DFT results

## Li₃Ag₅F₈ (space group R3̄m)
DFT-r2SCAN results
energy above hull: 71 meV/atom
cohesive energy: 3.47 eV/atom
density: 6.02 g/cm³

## Ir₈Cu(110) (space group I4/mmm), 11.4 Å film
OFR2 results
remark: doubtful: it includes the strain energy of another functional's geometry
surface energy: 3.07 J/m2

## ZrInSn₂ (space group P4/mmm)
DFT-r2SCAN results
interband ε2 (0.5 eV): 70
interband ε2 (0.75 eV): 47
interband ε2 (1 eV): 36
interband ε2 (1.25 eV): 37
interband ε2 (1.5 eV): 44
interband ε2 (2 eV): 28

## Ba₄SnTeI₂ (space group P2/m)
r²SCAN+rVV10 results
resistivity times mean free path along worst axis: 899 ×10⁻¹⁶ Ω m²

## HfV(PO4)3 (space group R3c)
DFT-r2SCAN results
mean Bader charge (Hf): 2.87 e
mean Bader charge (V): 2.48 e
mean Bader charge (P): 3.92 e
mean Bader charge (O): -1.43 e

## Zn₃GaAlSe₆ (space group R3m)
DFT-HSE06 results
remark: doubtful: the gap is so narrow that the bands may be inverted
electron effective mass: 0.12 m_e

## MoTeO₆ (space group R3̄), Teᵢ, in equilibrium with the phases into which the crystal would decompose
r²SCAN with HSE06 band edges results
remark: further charges may be stable
formation energy with Fermi level at valence band top (charge +6): -11.67 eV
formation energy with Fermi level at valence band top (charge +4): -7.65 eV
formation energy with Fermi level at valence band top (charge +2): -2.23 eV

## FrSrAs (space group P4/nmm)
r²SCAN+rVV10 results
gap slope with pressure: 153 meV/GPa
calculated gap slope with log volume: -3.10 eV
calculated least direct gap slope with log volume: -2.52 eV
hydrostatic bulk modulus: 20.2 GPa

## BiF5 (space group I4/m), Zr on Bi's site, in equilibrium with the phases into which the crystal would decompose
r²SCAN+rVV10 with HSE06 band edges results
formation energy with Fermi level at valence band top (charge +1): 0.52 eV
formation energy with Fermi level at valence band top (charge 0): 1.72 eV
formation energy with Fermi level at valence band top (charge -1): 4.51 eV

## Sc₂ZrPt₂ (space group P4/mbm)
DFT-r2SCAN results
quadrupole coupling size (Zr): 34.1 MHz
highest NQR line (Zr): 10.2 MHz

## Zr3Pt3As4 (space group I-43d)
DFT-r2SCAN results
electron density of states mass: 4.0 m_e
effective density of conduction states at 300 K: 2e+20 per cm³
distance to the next conduction band: 0.00 eV
hole mass: 1.3 m_e
hole density of states mass: 8.1 m_e
effective density of valence states at 300 K: 5.8e+20 per cm³

## rock-salt MgO(100)/cubic ZnS(110) interface
r²SCAN+rVV10 results
work of separation: 0.34 J/m²
shortest distance across: 2.79 Å
interface dipole: -0.29 eV

## Ru₃Al₂Si₃ (space group P1̄), holes
r²SCAN+SOC results
remark: The undoped crystal's own electrons and holes change the coefficient by 10 μV/K or more up to 10¹⁸ per cm³ at 300 K, up to 10¹⁹ at 600 K and up to 10²⁰ at 900 K, and the second set's often at heavier doping and lower temperature too. Those values hang on the gap, and on giving electrons and holes the same relaxation time. HSE06 gives these bands a gap of 0.60 eV
highest power factor over relaxation time (with a coefficient of at least 100 microvolt per K, 300 K): 2.9 ×10¹⁰ W/(m K² s)

## Sb₄Se₃S₃ (space group P2₁/m)
r²SCAN+rVV10 results
bulk over shear modulus: 1.90
longitudinal sound speed: 2.99 km/s
transverse sound speed: 1.66 km/s
mean sound speed: 1.85 km/s
Debye temperature: 185 K
minimum lattice thermal conductivity: 0.40 W/(m K)

## CsPO2S (space group P-1)
r²SCAN+rVV10 results
rms displacement at 298 K (O, a): 0.150 Å
rms displacement at 298 K (O, b): 0.171 Å
rms displacement at 298 K (O, c): 0.167 Å
rms displacement at 298 K (S, a): 0.204 Å
rms displacement at 298 K (S, b): 0.159 Å
rms displacement at 298 K (S, c): 0.170 Å

## C4H10N2O10Zn (space group C2/c)
r²SCAN+rVV10 results
electrons per atom (filled shells, C 2p): 2.6
band centre from the valence band top (filled shells, C 2p): -4.80 eV
electrons per atom (filled shells, O 2p): 4.6
band centre from the valence band top (filled shells, O 2p): -3.51 eV

## AgCdBi (space group C2/m)
DFT-HSE06 results
remark: without LO-TO splitting
highest zone-center phonon: 132 cm-1

## Ca₄BiAsO (space group I4mm), n-type conduction
HSE06+SOC results
Seebeck coefficient at 300 K (doping 1e+18 per cm³): -355 μV/K
Seebeck coefficient at 300 K (doping 1e+19 per cm³): -171 μV/K
Seebeck coefficient at 300 K (doping 1e+20 per cm³): -57 μV/K

## MgCd₃O₄ (space group P4̄3m)
DFT-r2SCAN results
nearest neighbours (Mg–O): 1.98 Å
nearest neighbours (Cd–O): 2.20 Å

## KTaTeO₆ (space group P3̄1c)
r²SCAN+SOC results
valence spin splitting: 0.00 meV
valence spin splitting coefficient α: 0.00 eV Å
conduction spin splitting: 0.00 meV
conduction spin splitting coefficient α: 0.00 eV Å

## InAsS3 (space group Pnma), Ge on As's site
r²SCAN+rVV10 with HSE06 band edges results
remark: further charges may be stable
zero phonon line (electron capture at charge 0): 0.96 eV
relaxation energy (electron capture at charge 0): 0.54 eV
mean phonon energy (electron capture at charge 0): 27 meV
lower bound on the Huang Rhys factor (electron capture at charge 0): 20.3
classical barrier to nonradiative capture (electron capture at charge 0): 0.08 eV
emission peak if radiative (electron capture at charge 0): 0.41 eV

## GaHf₃N₅ (space group Pm)
DFT-r2SCAN results
density: 9.75 g/cm³
energy above competing phases: 93 meV/atom
cohesive energy: 6.61 eV/atom

## Sr3PbSe4 (space group I4/mmm)
r²SCAN+rVV10 results
formation energy: -1.96 eV/atom

## VAsO3 (space group R-3)
DFT-HSE06 results
calculated band gap: 2.84 eV